First-principles data

Crystal, Space group, Case, Method, Remark, Pairing energy for Fermi energy at the valence band edge (positive if bound) [eV]
4H-SiC, P63mc, B on C's site next to Mg on Si's site, HSE06, B_C–Mg_Si(+3) can rearrange into a lower defect; B_C–Mg_Si can rearrange into a lower defect, 3.13